{"formula": "CdZrN2", "sg": "R-3m", "xc": "WC", "unit cell volume (hexagonal axes) [Å³]": 153.2, "number of atoms in the cell": 12}
{"formula": "MnO5ScTh", "sg": "P-1", "xc": "r²SCAN+U", "unit cell volume (Z = 10) [Å³]": 995.2}
{"formula": "B1 BrLi", "xc": "PET-OMAD-S (machine-learned potential)", "unit cell volume [Å³]": 158.4, "number of formula units Z": 4}
{"formula": "Hf2SSe9Zr3", "sg": "Cm", "xc": "PET-MAD-S 1.6+D3(BJ) (machine-learned potential)", "unit cell volume [Å³]": 749.9, "number of formula units Z": 2}
{"formula": "Li8Mn3O15Sn4", "sg": "C2/m", "xc": "r²SCAN+U", "unit cell volume (Z = 4) [Å³]": 1226}
{"formula": "Sc3Sb2Te", "sg": "Immm", "xc": "GGA-PBEsol", "remark": "doubtful: it relaxed to a cell whose proportions differ from the given one's by over 8%", "unit cell volume (Z = 2) [Å³]": 293.3, "volume per atom [Å³]": 24.44}
{"formula": "NaCl-type ILi", "xc": "r²SCAN0", "unit cell volume (8 atoms) [Å³]": 216.7}
{"formula": "MgZnO2", "sg": "Pm", "xc": "MACE-MPA-0 (machine-learned potential)", "unit cell volume (12 atoms) [Å³]": 119.0}
{"formula": "CoSbSe", "sg": "P2/m", "xc": "r²SCAN+rVV10", "unit cell volume (Z = 2) [Å³]": 111.8}
{"formula": "In2AlAs2Sb", "sg": "Imm2", "xc": "PET-OMat-S (machine-learned potential)", "unit cell volume (Z = 2) [Å³]": 356.2}
{"formula": "MnGa11Se30", "sg": "P1", "xc": "r²SCAN+rVV10", "unit cell volume [Å³]": 1055, "number of atoms in the cell": 42}
{"formula": "beta-CN2Sr", "xc": "PBE0", "unit cell volume (hexagonal axes, 12 atoms) [Å³]": 206.9, "volume per atom [Å³]": 17.24}